Simulation summary

Q: What does rev-vdW-DF2 give for ordered Mg$_{0.5}$Cd$_{0.5}$GeO$_{2}$ in #99?
A: The unit-cell volume (8 atoms) is 110.3 Å³ and the volume per atom is 13.79 Å³.

Task: estimate the r2SCAN result for Fe$_{3}$LiO$_{5}$ in #4.
Answer: unit-cell volume (Z = 2) 237.1 Å³